DFT results

Within MACE-MPA-0+D3(BJ) (machine-learned potential), CsAgCdSe2 [#119] is found to have a mean atomic volume of 28.5 Å³/atom.
Within OFR2, HfCoNiSi3 [#160] is found to have a density of states N(E) averaged over approximately EF ± 0.4 eV of 0.379 states/eV per atom.
Within r2SCAN+rVV10 with HSE06 band edges, ZnIn2Te4 (100) with a CuRhO2 (01-12) overlayer is found to have a barrier height for holes going from CuRhO2 to ZnIn2Te4 of -0.297 eV and a barrier height for electrons going from ZnIn2Te4 to CuRhO2 of 0.548 eV.
Within r2SCAN meta-GGA, AgAu2AsTe4 [I-42m] is found to have a ρ of 7.294 g/cc, an average distance from each atom to its closest neighbor of 2.709 Å, a lattice parameter along the a axis of 6.332 Å, a unit-cell edge length c of 12.35 Å and a mean distance d_avg of the 4 nearest atoms from the Au site of 2.699 Å.
LaAgIn2 [#139] was studied in r2SCAN meta-GGA, where its ε″ (interband, 0.5 eV) equals 65, its ε″ (interband, 0.75 eV) equals 54, its ε″ (interband, 1 eV) equals 59, its ε″ (interband, 1.25 eV) equals 41, its ε″ (interband, 1.5 eV) equals 31 and its ε″ (interband, 2 eV) equals 17.
Within HSE06 with spin–orbit coupling, electrons in Ag2HgGeO4 [Fmm2] is found to have a 900 K Seebeck coefficient when doped to 1e+18 carriers per cubic centimeter of -401 μV/K, a 900 K Seebeck coefficient when doped to 1e+19 carriers per cubic centimeter of -276 μV/K and a 900 K Seebeck coefficient when doped to 1e+20 carriers per cubic centimeter of -113 μV/K.
Within EAM (force field), CoPt5 [#123] is found to have a min. optical phonon freq. at Γ (imag. as negative) of 55.93 cm^-1.
InAl3P4 [#156] was studied in PBEsol+SOC, where its calculated lowest direct band-gap energy E_dir equals 1.603 eV.
K2Pb2O3 [#199] was studied in HSE06 hybrid DFT, where its optical dielectric constant equals 4.45, its index of refraction (n) equals 2.11, its birefringence Δn equals 0.000, its reflectance R (hν < Eg) equals 0.127 and its electronic dipole polarizability equals 19.3 Å³ per formula unit.
Within r2SCAN meta-GGA, YFeCoB2 [#119] is found to have an incompressibility of 148 GPa.
The (001) surface plane of Pb6O4(BO3)(NO3) [#59] (top layer 2 O, then N) was studied in r2SCAN+rVV10, where its specific surface energy equals 0.23 J m-2.
Within GFN1-xTB (tight binding), Ga4BP5 [#82] is found to have a min. optical phonon freq. at Γ (imag. as negative) of 99.35 cm^-1.
Within r2SCAN meta-GGA, CaMg4Ag5 [#123] is found to have an average Bader volume of Ca of 14.6 Å3, an average Bader volume of Mg of 6.5 Å3 and an average Bader volume of Ag of 30.6 Å3.
B2S2O9 [#5] (+1.5% equibiaxial strain in (001)) was studied in mTASK, where its hole eff. mass (directional harmonic avg.) equals 2.837 m_0.
Within r2SCAN meta-GGA, ThMg2 [#227] is found to have a Re(ε) at 633 nm of -19 and an imaginary part of the dielectric function at 633 nm of 32.
Within r2SCAN meta-GGA, FeCoRh2 [#123] is found to have a Fe 3d orbital occupancy per atom of 6.4, an occupied Fe 3d band center relative to the Fermi level of -3.85 eV, a Co 3d orbital occupancy per atom of 7.5, an occupied Co 3d band center relative to the Fermi level of -3.24 eV, a Rh 4d orbital occupancy per atom of 8.4 and an occupied Rh 4d band center relative to the Fermi level of -3.15 eV.
Within GGA-PBEsol, MgZn3Se3Te [Amm2] (remark: without LO-TO splitting) is found to have a highest phonon wavenumber at q = 0 (without LO–TO splitting) of 285 cm^-1.
a SiS(010) slab [#63] was studied in r2SCAN+rVV10, where its surface IP equals 5.07 eV.
Within GGA-PBEsol, LiRuPb2O6 [#146] (remark: doubtful) is found to have an E_form of -1.22 eV per atom.
CuCoGaF6 [#163] was studied in HSE06 hybrid DFT, where its calculated bandgap equals 2.24 eV.
Within HSEsol, a LiCdBO3(110) slab [#2] (t_film = 4.4 Å) is found to have a surface IP of 6.48 eV.
Within r2SCAN meta-GGA, ScNi2Ge [#225] is found to have a ρ of 7.33 g/cc, an energy relative to competing phases of 119 meV per atom, an E_coh of 4.85 eV per atom and a DOS at the Fermi level of 0.54 per eV per atom.
Sr3Th2PuAs6 [C2/m] was studied in r2SCAN+rVV10, where its Pu-projected spin moment magnitude from a calculation with spin-orbit coupling equals 4.19 μ_B.
Within HSE06 hybrid DFT, a pair made of yttrium replacing aluminum and an aluminum vacancy in AlN (remark: Y_Al–v_Al can rearrange into a lower defect; v_Al can rearrange into a lower defect) is found to have an association energy for EF = Ev + Eg/2 (energy cost of separating the pair) of 0.65 eV, an association energy for n-type limit, EF = Ec (energy cost of separating the pair) of 0.66 eV and an association energy for neutral pair from neutral constituents (energy cost of separating the pair) of 0.19 eV.